RhRb4AsCl12 (P4/mmm) was studied in HSE, where its calculated band gap equals 0.08 eV.
Within HSE, WSnSSe3 (P3m1) (constrained to the TiWSSe3 lattice) is found to have a calculated band gap of 0.00 eV.
Within HSE, Fr2RbVF6 (R-3m) is found to have a calculated band gap of 3.70 eV.
Pu2KBr8 (P-1) was studied in HSE, where its calculated band gap equals 0.20 eV.
Au2TeBr6 (R-3) was studied in r2SCAN+D3(BJ), where its calculated band gap equals 1.61 eV.
Within r2SCAN+U+rVV10, CrBiBr6 (C2) is found to have a calculated band gap of 1.71 eV.
Within r2SCAN+U+rVV10, MnSrCsI6 (P1) is found to have a calculated band gap of 1.50 eV.
The (001) surface of NaP (P212121) (5.0 Å film) was studied in r²SCAN, where its calculated band gap equals 1.62 eV.
Within r²SCAN, Mg4CuO5 (I4/mmm) is found to have a calculated band gap of 0.00 eV.
Within HSE, MnGeO4 (P42/m) is found to have a calculated band gap of 2.31 eV.
AuPd2Rh (R-3m) was studied in HSE, where its calculated band gap equals 0.00 eV.
Sb2O3 (R-3c) was studied in HSE, where its calculated band gap equals 3.40 eV. Measurements on Sb2O3 (senarmontite, Fd-3m) find a band gap of 4.2 eV.